Computed values

Q: What does SevenNet-0 (machine-learned potential) give for Hf2NiZnN (100) [P4/nmm] (10.2 Å film)?
A: The surface energy is 1.13 J/m2.

Q: What does AM05 give for TaRh2Ni (100) [I4/mmm] (3.9 Å film)?
A: The surface energy is 2.85 J/m2.

Task: estimate the DFT-r2SCAN result for Zr2N (110) [P4_2/mnm].
Answer: surface energy 2.17 J/m2

Task: estimate the r2SCAN+U result for CsVF4 (010) [P2/c] (Cs-terminated, with Cs and 4 F beneath).
Answer: surface energy 0.38 J/m2

Task: estimate the r2SCAN+rVV10 result for GaSn16(BF4)7F28 (001) [Cm].
Answer: surface energy 0.18 J/m2

Q: What does DFT-r2SCAN give for Lu2BiO2 (101) [I4/mmm] (terminated by a half-occupied layer of Bi, with O beneath)?
A: The surface energy is 0.90 J/m2.

Q: What does DFT-r2SCAN give for Hf2NiP (001) [P2_1/m] (Hf-terminated, with P beneath)?
A: The surface energy is 2.52 J/m2.

Q: What does r2SCAN+U give for a (100)-oriented surface of ferric titanate (Fe2TiO5) [Cmcm] (Fe2TiO5-terminated, with Fe2TiO5 beneath)?
A: The surface energy is 1.04 J/m2.